1. Th3P4-type La3Se4: DFT (PBE) net moment 0.00 μB per formula unit